MoTe2 in P21/m, sheet, 3 layers / PBE+D3(BJ) / density of states within about 0.2 eV of the Fermi level 0.331 states/eV per atom
Pt2Si in P-62m / PBEsol / density of states within about 0.2 eV of the Fermi level 0.218 states/eV per atom / shear modulus (Hill average) 44.86 GPa / Young's modulus (Hill average) 126.5 GPa / elastic constant C11 281.4 GPa / elastic constant C12 239.2 GPa / elastic constant C13 208.7 GPa
HfSi, (100) film, about 14 Å thick, with Zr for the outermost Hf / optB88-vdW / density of states within about 0.2 eV of the Fermi level 0.613 states/eV per atom
YCd intermetallic in No. 221 / r2SCAN / density of states within about 0.2 eV of the Fermi level 0.839 states/eV per atom / mean Fermi velocity 4.316 10⁵ m/s
delta-TiN, pressurized to 1.5 GPa / PW91 / density of states within about 0.2 eV of the Fermi level 0.428 states/eV per atom / mean Fermi velocity 6.937 10⁵ m/s / Drude plasma energy (mean over directions) 7.655 eV / resistivity times mean free path, ρλ (mean over directions) 6.040 10⁻¹⁶ Ω m² [experiment: TiN (Fm-3m) at ambient pressure: plasma energy 7 eV]
MgPtSb (magnesium platinum antimonide) in No. 216, at the lattice parameters of YPtSb / PBEsol / density of states within about 0.2 eV of the Fermi level 0.433 states/eV per atom / mean Fermi velocity 7.519 10⁵ m/s
MgCuO₂ (magnesium copper oxide) in No. 187, +2% biaxial strain parallel to (0001) / PBEsol / density of states within about 0.2 eV of the Fermi level 0.446 states/eV per atom / mean Fermi velocity 2.758 10⁵ m/s
hexagonal close-packed Sr(10-10) slab, 7.2 Å thick film / PBEsol (remark: doubtful) / density of states within about 0.2 eV of the Fermi level 1.528 states/eV per atom